{"compound": "trigonal Ga2Nb4BC", "space_group": "P-31m, No. 162", "method": "BEEF-vdW", "unit cell volume [Å³]": 358.8, "number of atoms in the cell": 24}